Calculated properties

| Compound | Space group | Functional | Result |
|---|---|---|---|
| MgSnO3 | C2/m | HSE06 hybrid DFT | theoretical lowest direct bandgap 3.967 eV |
| monoclinic Tl3BSe3 | P21/m | r2SCAN+rVV10 | formation energy from the elements -0.38 eV per atom |